First-principles data

1. K2 Rh2 S3 Se1 [No. 8]: HSE06 hybrid DFT mean Rh–neighbor distance (6 nearest neighbors) 2.430 Å